Q: What does HSE06 with spin–orbit coupling give for hole transport in BaV2O6 (P-31m)?
A: The thermopower S with 1e+18 carriers/cm³ at 600 K is 609 μV/K, the thermopower S with 1e+19 carriers/cm³ at 600 K is 412 μV/K, the thermopower S with 1e+20 carriers/cm³ at 600 K is 227 μV/K and the thermopower S with 1e+21 carriers/cm³ at 600 K is 118 μV/K.